First-principles data

compound & space group & system & theory & median phonon MFP for thermal transport [nm] & median vg (heat carriers) [km s⁻¹] & median relaxation time of heat-carrying phonons [ps] \\
\hline
rhombohedral Mg2GaVO6 & R3 & at 300 K & r2SCAN & 16 & 4.1 & 3.7 \\
AlVSbO6 & P42nm & at 300 K & r2SCAN+U & 82 & 4.5 & 19 \\
Rb3NaTh2S6 & C2/m & at 300 K & r2SCAN+rVV10 & 23 & 1.8 & 11 \\
MgCo2O4 & Fd-3m & at 300 K & r2SCAN+U & 220 & 4.5 & 36 \\
monoclinic SrBON & P2_1/c & at 300 K & r2SCAN & 22 & 2.7 & 7.5 \\
tetragonal Ba2InO3Br & P4/nmm & at 300 K & r2SCAN & 12 & 2.0 & 5.9 \\
Sr6MnIn(BO3)6 & P-1 & at 600 K & r2SCAN+U & 14 & 3.1 & 2.8 \\
monoclinic Mg2Si2AsP3 & C2 & at 300 K & r2SCAN & 190 & 3.6 & 47 \\
hexagonal Dy3WO6(BO3) & P6_3 & at 300 K & r2SCAN & 24 & 2.6 & 8.1 \\
rhombohedral Mn2ZrSnO6 & R3 & at 600 K & r2SCAN+U & 24 & 3.4 & 5.2 \\
orthorhombic K2Cu3US5 & Cmcm & at 300 K & r2SCAN & 14 & 1.8 & 8.7 \\
triclinic NiV3O8 & P1 & at 600 K & r2SCAN+U & 13 & 3.6 & 2.9 \\
monoclinic SrHfTe3 & C2/m & at 600 K & r2SCAN+rVV10 & 12 & 1.5 & 7.6 \\
monoclinic Ba2Zn2P2O & C2/m & at 300 K & r2SCAN & 47 & 2.3 & 15 \\
orthorhombic YCrS3 & Pnma & at 600 K & r2SCAN & 6.3 & 2.6 & 2.3 \\
LiAlGe & F-43m & at 600 K & r2SCAN & 51 & 3.6 & 12 \\